Q: What does r²SCAN give for Mn₉Fe₂N₈ (space group #12)?
A: The dNN(Fe–N) is 1.96 Å and the dNN(Mn–N) is 1.98 Å.

Task: estimate the r²SCAN result for InCr₅S₈ (space group #12).
Answer: dNN(Cr–S) 2.36 Å and dNN(In–S) 3.32 Å

Task: estimate the r²SCAN+rVV10 result for Cs₃PuS₃ (space group #2).
Answer: dNN(Pu–S) 2.60 Å and dNN(Cs–S) 3.34 Å

Task: estimate the r²SCAN result for BaCr₅Se₈ (space group #12).
Answer: dNN(Cr–Se) 2.53 Å and dNN(Ba–Se) 3.40 Å